{"compound": "C10H14B2Cl4N2O4Pd", "space_group": "P-1", "method": "r²SCAN+rVV10", "a-axis hole mass m_h,a [m_0]": 4.7}
{"compound": "CdSbP", "space_group": "C2", "system": "holes", "method": "r²SCAN with spin–orbit coupling", "remark": "The undoped crystal's own electrons and holes change the coefficient by 10 μV/K or more up to 10¹⁸ per cm³ at 600 K and up to 10¹⁹ at 900 K, and the second set's often at heavier doping and lower temperature too. Those values hang on the gap, and on giving electrons and holes the same relaxation time. r2SCAN usually makes a gap too narrow. HSE06 gives these bands a gap of 0.69 eV", "(PF/τ)_max (300 K) [×10¹⁰ W/(m K² s)]": 16, "(PF/τ)_max (600 K) [×10¹⁰ W/(m K² s)]": 43, "(PF/τ)_max (900 K) [×10¹⁰ W/(m K² s)]": 67}